Calculated properties

Q: What does DFT-PBEsol give for In$_2$S$_2$Se$_3$ (Cm, no. 8)?
A: The volume of the unit cell is 352.9 Å³ and the number of atoms in the cell is 14.

Task: estimate the r2SCAN+U result for Cu$_2$MoO$_4$ (C2/c, no. 15).
Answer: volume of the unit cell 348.9 Å³ and number of formula units Z 4

Q: What does DFT-HSE06 give for CuZn2AlS4 (I-42m)?
A: The volume of the unit cell is 309.1 Å³ and the number of atoms in the cell is 16.

Q: What does DFT-r2SCAN give for Au$_4$GeMg$_5$ (P4/mmm, no. 123)?
A: The volume of the unit cell (Z = 1) is 178.0 Å³.

Q: What does DFT-PBEsol give for As$_2$Be$_2$GeP$_2$Si (P1, no. 1)?
A: The volume of the unit cell is 144.7 Å³, the number of atoms in the cell is 8 and the volume per atom is 18.09 Å³.

Task: estimate the PET-OMat-S (machine-learned potential) result for CuLiSb$_6$Zr$_4$ (I$\bar{4}$2m, no. 121).
Answer: volume of the unit cell 543.2 Å³, number of formula units Z 2 and volume per atom 22.63 Å³

Q: What does DFT-r2SCAN give for Mg$_4$S$_2$SeTe (Cm, no. 8)?
A: The volume of the unit cell is 415.2 Å³ and the number of atoms in the cell is 16.

Q: What does PET-OMat-S (machine-learned potential) give for FeRh$_2$Sr$_2$ (Immm, no. 71) (remark: not the ground state)?
A: The volume of the unit cell is 226.4 Å³ and the number of atoms in the cell is 10.

Task: estimate the MS2 result for Al$_2$BiSbTe$_4$ (P2/m, no. 10).
Answer: volume of the unit cell 214.4 Å³ and number of formula units Z 1

Q: What does DFT-r2SCAN give for Ba$_5$O$_{21}$Si$_8$ (Cc, no. 9)?
A: The volume of the unit cell (136 atoms) is 2132 Å³ and the volume per atom is 15.68 Å³.

Q: What does GAM give for Al$_2$FeNi (P4/mmm, no. 123)?
A: The volume of the unit cell is 47.28 Å³, the number of formula units Z is 1 and the volume per atom is 11.82 Å³.

Q: What does PET-OMAD-S (machine-learned potential) give for LaBiO2Br2 (P4mm) (remark: doubtful: it relaxed to a cell whose proportions differ from the given one's by over 8%)?
A: The volume of the unit cell (Z = 1) is 134.9 Å³.